DFT results

We ran WC on cubic AgGaZr6 in Pm-3, No. 200 (remark: doubtful: it includes the strain energy of another functional's geometry) and found that its formation energy is -0.2 eV/atom. We ran DFT (r2SCAN) on orthorhombic Ni3Rh3Sc2 in Pmmm, No. 47 and found that its formation energy is -0.5 eV/atom. When orthorhombic Ag5GeY6 in Cmmm, No. 65 is calculated with DFT (r2SCAN), the formation energy is -0.4 eV/atom. We ran DFT (PBEsol) on monoclinic Mo9Pd2Pt in C2/m, No. 12 and found that its formation energy is 0.0 eV/atom.